Simulation summary

Formula, Space group, System, Theory, Remark, Result
O6PdSrTe, #149, conduction-band electrons, HSE06 + SOC, -, Seebeck coefficient at 600 K and a carrier concentration of 1e+18 cm⁻³ -772 uV/K; Seebeck coefficient at 600 K and a carrier concentration of 1e+19 cm⁻³ -574 uV/K; Seebeck coefficient at 600 K and a carrier concentration of 1e+20 cm⁻³ -376 uV/K; Seebeck coefficient at 600 K and a carrier concentration of 1e+21 cm⁻³ -185 uV/K
half-Heusler LiInGe, F-43m, electrons, r2SCAN + SOC, "The undoped crystal's own electrons and holes change the coefficient by 10 μV/K or more up to 10¹⁹ per cm³ at 600 K and up to 10²⁰ at 900 K, and the second set's often at heavier doping and lower temperature too. Those values hang on the gap, and on giving electrons and holes the same relaxation time. r2SCAN can close a real gap", Seebeck coefficient at 600 K and a carrier concentration of 1e+18 cm⁻³ -108 uV/K; Seebeck coefficient at 600 K and a carrier concentration of 1e+19 cm⁻³ -242 uV/K; Seebeck coefficient at 600 K and a carrier concentration of 1e+20 cm⁻³ -196 uV/K
I4Rb2Zn, #11, holes in the valence band, HSE06 + SOC, -, Seebeck coefficient at 600 K and a carrier concentration of 1e+18 cm⁻³ 635 uV/K; Seebeck coefficient at 600 K and a carrier concentration of 1e+19 cm⁻³ 438 uV/K; Seebeck coefficient at 600 K and a carrier concentration of 1e+20 cm⁻³ 248 uV/K; Seebeck coefficient at 600 K and a carrier concentration of 1e+21 cm⁻³ 95 uV/K
Bi2O10Te2W, #15, holes in the valence band, HSE06 + SOC, -, Seebeck coefficient at 600 K and a carrier concentration of 1e+18 cm⁻³ 693 uV/K; Seebeck coefficient at 600 K and a carrier concentration of 1e+19 cm⁻³ 495 uV/K; Seebeck coefficient at 600 K and a carrier concentration of 1e+20 cm⁻³ 300 uV/K; Seebeck coefficient at 600 K and a carrier concentration of 1e+21 cm⁻³ 125 uV/K
NaCl-type NTb, -, holes in the valence band, HSE06, -, Seebeck coefficient at 600 K and a carrier concentration of 1e+18 cm⁻³ 600 uV/K; Seebeck coefficient at 600 K and a carrier concentration of 1e+19 cm⁻³ 405 uV/K; Seebeck coefficient at 600 K and a carrier concentration of 1e+20 cm⁻³ 217 uV/K; Seebeck coefficient at 600 K and a carrier concentration of 1e+21 cm⁻³ 91 uV/K
CdGe2Tm2, #127, conduction-band electrons, HSE06, -, Seebeck coefficient at 600 K and a carrier concentration of 1e+18 cm⁻³ 2 uV/K; Seebeck coefficient at 600 K and a carrier concentration of 1e+19 cm⁻³ 2 uV/K; Seebeck coefficient at 600 K and a carrier concentration of 1e+20 cm⁻³ 2 uV/K; Seebeck coefficient at 600 K and a carrier concentration of 1e+21 cm⁻³ 4 uV/K
Cu2Sb, P4/nmm, electrons, r2SCAN + SOC, "The undoped crystal's own electrons and holes change the coefficient by 10 μV/K or more up to 10²¹ per cm³ at 300 K, up to 10²¹ at 600 K and up to 10²¹ at 900 K, and the second set's often at heavier doping and lower temperature too. Those values, of which some even have their sign reversed, hang on the overlap, and on giving electrons and holes the same relaxation time. r2SCAN can close a real gap", Seebeck coefficient at 600 K and a carrier concentration of 1e+18 cm⁻³ 3 uV/K; Seebeck coefficient at 600 K and a carrier concentration of 1e+19 cm⁻³ 3 uV/K; Seebeck coefficient at 600 K and a carrier concentration of 1e+20 cm⁻³ 3 uV/K; Seebeck coefficient at 600 K and a carrier concentration of 1e+21 cm⁻³ 4 uV/K
BaC2, #15, holes in the valence band, HSE06 + SOC, -, Seebeck coefficient at 600 K and a carrier concentration of 1e+18 cm⁻³ 833 uV/K; Seebeck coefficient at 600 K and a carrier concentration of 1e+19 cm⁻³ 635 uV/K; Seebeck coefficient at 600 K and a carrier concentration of 1e+20 cm⁻³ 436 uV/K; Seebeck coefficient at 600 K and a carrier concentration of 1e+21 cm⁻³ 238 uV/K
PRuTa, #62, conduction-band electrons, r2SCAN + SOC, "The undoped crystal's own electrons and holes change the coefficient by 10 μV/K or more up to 10²¹ per cm³ at 300 K, up to 10²¹ at 600 K and up to 10²¹ at 900 K, and the second set's often at heavier doping and lower temperature too. Those values hang on the overlap, and on giving electrons and holes the same relaxation time. r2SCAN can close a real gap. HSE06 gives these bands no gap", Seebeck coefficient at 600 K and a carrier concentration of 1e+18 cm⁻³ -3 uV/K; Seebeck coefficient at 600 K and a carrier concentration of 1e+19 cm⁻³ -3 uV/K; Seebeck coefficient at 600 K and a carrier concentration of 1e+20 cm⁻³ -3 uV/K; Seebeck coefficient at 600 K and a carrier concentration of 1e+21 cm⁻³ -6 uV/K
CsO8P2Sb, #147, holes in the valence band, HSE06 + SOC, -, Seebeck coefficient at 600 K and a carrier concentration of 1e+18 cm⁻³ 811 uV/K; Seebeck coefficient at 600 K and a carrier concentration of 1e+19 cm⁻³ 613 uV/K; Seebeck coefficient at 600 K and a carrier concentration of 1e+20 cm⁻³ 414 uV/K; Seebeck coefficient at 600 K and a carrier concentration of 1e+21 cm⁻³ 218 uV/K
BiLa3O4Se3, #38, holes in the valence band, r2SCAN + SOC, -, Seebeck coefficient at 600 K and a carrier concentration of 1e+18 cm⁻³ 693 uV/K; Seebeck coefficient at 600 K and a carrier concentration of 1e+19 cm⁻³ 495 uV/K; Seebeck coefficient at 600 K and a carrier concentration of 1e+20 cm⁻³ 304 uV/K; Seebeck coefficient at 600 K and a carrier concentration of 1e+21 cm⁻³ 146 uV/K
LiSr2Ge3, Fmmm, electrons, HSE06 + SOC, -, Seebeck coefficient at 600 K and a carrier concentration of 1e+18 cm⁻³ -13 uV/K; Seebeck coefficient at 600 K and a carrier concentration of 1e+19 cm⁻³ -13 uV/K; Seebeck coefficient at 600 K and a carrier concentration of 1e+20 cm⁻³ -15 uV/K; Seebeck coefficient at 600 K and a carrier concentration of 1e+21 cm⁻³ -34 uV/K
Li3BN2, P21/c, electrons, r2SCAN + SOC, -, Seebeck coefficient at 600 K and a carrier concentration of 1e+18 cm⁻³ -611 uV/K; Seebeck coefficient at 600 K and a carrier concentration of 1e+19 cm⁻³ -414 uV/K; Seebeck coefficient at 600 K and a carrier concentration of 1e+20 cm⁻³ -224 uV/K; Seebeck coefficient at 600 K and a carrier concentration of 1e+21 cm⁻³ -76 uV/K
O3W, #204, conduction-band electrons, HSE06 + SOC, -, Seebeck coefficient at 600 K and a carrier concentration of 1e+18 cm⁻³ -564 uV/K; Seebeck coefficient at 600 K and a carrier concentration of 1e+19 cm⁻³ -370 uV/K; Seebeck coefficient at 600 K and a carrier concentration of 1e+20 cm⁻³ -206 uV/K; Seebeck coefficient at 600 K and a carrier concentration of 1e+21 cm⁻³ -81 uV/K
Ca3BiP, Pnma, holes, HSE06 + SOC, -, Seebeck coefficient at 600 K and a carrier concentration of 1e+18 cm⁻³ 523 uV/K; Seebeck coefficient at 600 K and a carrier concentration of 1e+19 cm⁻³ 330 uV/K; Seebeck coefficient at 600 K and a carrier concentration of 1e+20 cm⁻³ 171 uV/K; Seebeck coefficient at 600 K and a carrier concentration of 1e+21 cm⁻³ 50 uV/K
Bi2La2O12Ti3, #42, conduction-band electrons, r2SCAN + SOC, -, Seebeck coefficient at 600 K and a carrier concentration of 1e+18 cm⁻³ -524 uV/K; Seebeck coefficient at 600 K and a carrier concentration of 1e+19 cm⁻³ -326 uV/K; Seebeck coefficient at 600 K and a carrier concentration of 1e+20 cm⁻³ -136 uV/K; Seebeck coefficient at 600 K and a carrier concentration of 1e+21 cm⁻³ -63 uV/K
B2BaGeSe6, #1, conduction-band electrons, r2SCAN + SOC, -, Seebeck coefficient at 600 K and a carrier concentration of 1e+18 cm⁻³ -729 uV/K; Seebeck coefficient at 600 K and a carrier concentration of 1e+19 cm⁻³ -530 uV/K; Seebeck coefficient at 600 K and a carrier concentration of 1e+20 cm⁻³ -333 uV/K; Seebeck coefficient at 600 K and a carrier concentration of 1e+21 cm⁻³ -138 uV/K
F3In, #221, conduction-band electrons, r2SCAN + SOC, -, Seebeck coefficient at 600 K and a carrier concentration of 1e+18 cm⁻³ -476 uV/K; Seebeck coefficient at 600 K and a carrier concentration of 1e+19 cm⁻³ -281 uV/K; Seebeck coefficient at 600 K and a carrier concentration of 1e+20 cm⁻³ -111 uV/K
Cu2O, #227, conduction-band electrons, HSE06 + SOC, -, Seebeck coefficient at 600 K and a carrier concentration of 1e+18 cm⁻³ -584 uV/K; Seebeck coefficient at 600 K and a carrier concentration of 1e+19 cm⁻³ -386 uV/K; Seebeck coefficient at 600 K and a carrier concentration of 1e+20 cm⁻³ -197 uV/K; Seebeck coefficient at 600 K and a carrier concentration of 1e+21 cm⁻³ -59 uV/K
GaLuO3, #194, holes in the valence band, r2SCAN + SOC, -, Seebeck coefficient at 600 K and a carrier concentration of 1e+18 cm⁻³ 708 uV/K; Seebeck coefficient at 600 K and a carrier concentration of 1e+19 cm⁻³ 510 uV/K; Seebeck coefficient at 600 K and a carrier concentration of 1e+20 cm⁻³ 315 uV/K; Seebeck coefficient at 600 K and a carrier concentration of 1e+21 cm⁻³ 145 uV/K
AgGeNbO5, C2/c, electrons, HSE06 + SOC, -, Seebeck coefficient at 600 K and a carrier concentration of 1e+18 cm⁻³ -652 uV/K; Seebeck coefficient at 600 K and a carrier concentration of 1e+19 cm⁻³ -455 uV/K; Seebeck coefficient at 600 K and a carrier concentration of 1e+20 cm⁻³ -267 uV/K; Seebeck coefficient at 600 K and a carrier concentration of 1e+21 cm⁻³ -119 uV/K
P3SiSn, #62, holes in the valence band, HSE06 + SOC, -, Seebeck coefficient at 600 K and a carrier concentration of 1e+18 cm⁻³ 0 uV/K; Seebeck coefficient at 600 K and a carrier concentration of 1e+19 cm⁻³ 0 uV/K; Seebeck coefficient at 600 K and a carrier concentration of 1e+20 cm⁻³ -1 uV/K; Seebeck coefficient at 600 K and a carrier concentration of 1e+21 cm⁻³ -4 uV/K
stannite-type Cu2GeSe4Zn, -, holes in the valence band, r2SCAN + SOC, "The undoped crystal's own electrons and holes change the coefficient by 10 μV/K or more up to 10¹⁹ per cm³ at 300 K, up to 10²⁰ at 600 K and up to 10²⁰ at 900 K, and the second set's often at heavier doping and lower temperature too. Those values, of which some even have their sign reversed, hang on the gap, and on giving electrons and holes the same relaxation time. r2SCAN usually makes a gap too narrow. HSE06 gives these bands a gap of 0.73 eV", Seebeck coefficient at 600 K and a carrier concentration of 1e+18 cm⁻³ -78 uV/K; Seebeck coefficient at 600 K and a carrier concentration of 1e+19 cm⁻³ 86 uV/K; Seebeck coefficient at 600 K and a carrier concentration of 1e+20 cm⁻³ 241 uV/K; Seebeck coefficient at 600 K and a carrier concentration of 1e+21 cm⁻³ 111 uV/K
In2STe2, #44, holes in the valence band, r2SCAN + SOC, -, Seebeck coefficient at 600 K and a carrier concentration of 1e+18 cm⁻³ 587 uV/K; Seebeck coefficient at 600 K and a carrier concentration of 1e+19 cm⁻³ 394 uV/K; Seebeck coefficient at 600 K and a carrier concentration of 1e+20 cm⁻³ 227 uV/K; Seebeck coefficient at 600 K and a carrier concentration of 1e+21 cm⁻³ 115 uV/K